r²SCAN gives Cu₂HfTeSe₂ (C2/m, #12) a mean Bader atomic volume of copper of 14.3 Å³, a mean Bader atomic volume of hafnium of 13.9 Å³, a mean Bader atomic volume of tellurium of 35.9 Å³ and a mean Bader atomic volume of selenium of 27.4 Å³.